At the r2SCAN level, cubic Sc2Ru3Sn5 [I-43m] shows a Drude plasma frequency of 2.58 eV, an rms Fermi velocity ⟨v_F²⟩^(1/2) of 3.41 ×10⁵ m/s and a ρ0λ product of 26.8 ×10⁻¹⁶ Ω m².
According to r2SCAN+rVV10, trigonal SnMoN [P-3] has a largest local moment of 1.01 μ_B, a magnetization of 0.00 T and a spin polarization ratio at the Fermi energy (absolute value) of 0.00 %.
According to r2SCAN, monoclinic Sc4Pt2In5 [P2/m] has a K0 of 81 GPa.
According to r2SCAN, monoclinic Am3TaO6 [P21/c] has a hull distance of 0.0 meV per atom, a crystal binding energy relative to isolated atoms of 6.33 eV per atom, a density ρ of 11.46 g/cm3 and a ΔHf (incl. SOC) of -3.143 eV per atom.
At the HSE06 level, monoclinic Cs2Tl2MgBr6 [C2/m] shows a calculated band gap of 4.0 eV.
According to PBEsol, PtIn2 [Fm-3m] has a softest optical mode frequency at q = 0 (negative if unstable) of 143.2 cm⁻¹.
According to HSE06, rhombohedral SmCuPCl [R-3m] (remark: 4f levels left out) has a calculated smallest direct gap of 1.84 eV.
According to r2SCAN, triclinic Ca4P6O19 [P-1] has an electron m* at 16° relative to [111] of 0.51 mₑ, an electron m* at 19° relative to [1−10] of 0.52 mₑ and an electron m* at 16° relative to [11−1] of 0.58 mₑ.
At the r2SCAN level, orthorhombic YAg6Al6 [Immm] shows a Bader volume averaged over Y sites of 17.0 Å^3, a Bader volume averaged over Ag sites of 20.9 Å^3 and a Bader volume averaged over Al sites of 14.5 Å^3.
At the HSE06 level, C on O's site in NaErO2 [C2/c] (site 8f at 0.21 0.44 0.21) (remark: 4f levels left out) shows a (+4/+3) charge transition level above the VBM of 2.08 eV, a (+4/+3) charge transition level below the CBM of 3.79 eV, a (0/−1) charge transition level above the VBM of 3.52 eV, a (0/−1) charge transition level below the CBM of 2.35 eV, a (−1/−2) charge transition level above the VBM of 4.30 eV and a (−1/−2) charge transition level below the CBM of 1.57 eV.
At the r2SCAN+rVV10 level, tetragonal La2NiCuBi4 [P-4m2] shows an ε″ (interband, 0.5 eV) of 61, an ε″ (interband, 0.75 eV) of 35, an ε″ (interband, 1 eV) of 18, an ε″ (interband, 1.25 eV) of 12, an ε″ (interband, 1.5 eV) of 11 and an ε″ (interband, 2 eV) of 15.
At the r2SCAN level, Heusler Ni2NbGa shows a heat of formation of -0.4 eV per atom.